Computed values

r2SCAN meta-GGA predicts that monoclinic CaHg₄O₈Sr₃ in Pm has a volume of the unit cell of 248.8 Å³ and a number of formula units Z of 1.
SevenNet-l3i5 (machine-learned potential) predicts that Hf2WN3 in I4/mmm has a volume of the unit cell (Z = 2) of 138.0 Å³.
r2SCAN meta-GGA gives orthorhombic AlCo₅ in Cmmm a volume of the unit cell of 135.0 Å³ and a number of formula units Z of 2.
DFT (PBEsol) gives monoclinic C₄Nb₂Ti₃ in C2/m a volume of the unit cell (Z = 2) of 204.8 Å³.
r2SCAN meta-GGA predicts that monoclinic Co₂Ir₅Rh₄ in C2/m has a volume of the unit cell (Z = 2) of 298.1 Å³.
PET-OMat-S (machine-learned potential) predicts that K2CaCdSb2 in P-4m2 has a volume of the unit cell of 213.0 Å³ and a number of atoms in the cell of 6.
r²SCAN+rVV10 predicts that rock salt TeY has a volume of the unit cell of 232.0 Å³, a number of atoms in the cell of 8 and a volume per atom of 29.00 Å³.
DFT (PBEsol) gives trigonal LaO₆Sc₂Y in P3̄m1 a volume of the unit cell of 140.3 Å³ and a number of atoms in the cell of 10.
r²SCAN+rVV10 gives orthorhombic K₂MgPb in Cmcm a volume of the unit cell (16 atoms) of 624.8 Å³.
MACE-MPA-0 (machine-learned potential) predicts that Hg2STe in Pmn21 has a volume of the unit cell of 256.2 Å³, a number of formula units Z of 2 and a volume per atom of 32.02 Å³.
DFT-LDA predicts that hexagonal ReSSe in P6₃mc has a volume of the unit cell (Z = 2) of 105.2 Å³ and a volume per atom of 17.53 Å³.
r²SCAN+rVV10 predicts that tetragonal In₃S₆Sc in I4̄m2 has a volume of the unit cell (80 atoms) of 1870 Å³.
r²SCANh gives monoclinic O₃₂PoSn₇Sr₁₆ in P2/m a volume of the unit cell of 843.4 Å³ and a number of formula units Z of 1.
r²SCAN+D3(BJ)+SOC gives triclinic ClHgTe in P1̄ a volume of the unit cell of 187.1 Å³ and a number of formula units Z of 2.
GFN1-xTB (tight binding) predicts that SnSi5Ge5C in Cm has a volume of the unit cell (24 atoms) of 512.6 Å³.
DFT (PBEsol) predicts that Ta3MoO6 in R3 has a volume of the unit cell (hexagonal axes) of 334.2 Å³ and a number of atoms in the cell of 30.
r²SCAN+rVV10 gives trigonal AgCdNaS₂ in P3m1 a volume of the unit cell of 106.2 Å³ and a number of formula units Z of 1.
r2SCAN meta-GGA predicts that orthorhombic GeNi₄Zn₃ in Fmmm has a volume of the unit cell (Z = 4) of 375.9 Å³.
HSE06 hybrid DFT predicts that monoclinic Cd₃I₄Se₂Te in Pm has a volume of the unit cell of 467.1 Å³, a number of formula units Z of 1 and a volume per atom of 46.71 Å³.
PBEsol+D3(BJ) predicts that trigonal AgF₆GaSn in P3 (remark: doubtful: this method may have relaxed the cell to another structure than the given one) has a volume of the unit cell (9 atoms) of 111.8 Å³.
LC-ωPBE predicts that NaPbIrH6 in F-43m has a volume of the unit cell (Z = 4) of 405.2 Å³ and a volume per atom of 11.26 Å³.
PBE+U predicts that pyrite-type NiSe2 in Pa-3 has a volume of the unit cell of 235.6 Å³ and a number of formula units Z of 4.
DFT (PBEsol) gives orthorhombic Mg₂NiO₃S in Amm2 a volume of the unit cell (14 atoms) of 154.7 Å³ and a volume per atom of 11.05 Å³.
HSE06 hybrid DFT gives orthorhombic CN₅Nb₆ in Amm2 a volume of the unit cell (Z = 2) of 272.7 Å³.
HSE06 hybrid DFT gives RhCu3 in P-6m2 a volume of the unit cell (Z = 1) of 50.15 Å³.
r²SCAN+rVV10 predicts that Mg2CuSn in F-43m has a volume of the unit cell (16 atoms) of 302.6 Å³ and a volume per atom of 18.91 Å³.
SCC-DFTB (tight binding) predicts that diamond cubic Si has a volume of the unit cell (8 atoms) of 162.7 Å³.
r2SCAN meta-GGA gives rhombohedral Be₂OsSi₂ in R3̄m a volume of the unit cell (hexagonal axes, 15 atoms) of 170.7 Å³ and a volume per atom of 11.38 Å³.
r2SCAN meta-GGA predicts that monoclinic Ir₇V₃ in C2/m has a volume of the unit cell (20 atoms) of 276.6 Å³.
DFT (PBEsol) predicts that cubic P₄Sn₃ in P4̄3m has a volume of the unit cell of 169.0 Å³, a number of atoms in the cell of 7 and a volume per atom of 24.15 Å³.
DFT (PBEsol) predicts that tetragonal Cd₃MgPd₁₈Ta₂ in I4mm has a volume of the unit cell (48 atoms) of 730.9 Å³.
DFT (PBE) gives orthorhombic Fe₃Pr₂Ru₈Tb in Immm a volume of the unit cell (28 atoms) of 485.5 Å³.